With DFT (r2SCAN), we obtain for Ta4SnC2As in #187 an energy above the convex hull of 80 meV per atom, an E_coh per atom of 7.17 eV atom⁻¹, an electronic DOS g(E_F) of 0.38 per eV per atom, a bare linear specific-heat coefficient γ_b of 7.12 mJ/(mol K²), a ρ_calc of 13.06 g/cm³ and a formation energy per atom including spin-orbit coupling of -0.523 eV atom⁻¹. Calculations on Co2AgS4 in #227 (at 2.5 GPa) with PBEsol+DMFT yield a Sommerfeld coefficient γ of 11.060 mJ/(mol K²). With PBEsol+DMFT, we obtain for Pd2Al in #194 a Sommerfeld coefficient γ of 1.872 mJ/(mol K²). With r2SCAN+rVV10, we obtain for Ag3Bi2SnTe6 in #12 an energy above the convex hull of 14 meV per atom, an E_coh per atom of 2.94 eV atom⁻¹, an electronic DOS g(E_F) of 0.18 per eV per atom, a bare linear specific-heat coefficient γ_b of 5.0 mJ/(mol K²), a ρ_calc of 7.92 g/cm³ and a formation energy per atom including spin-orbit coupling of -0.154 eV atom⁻¹.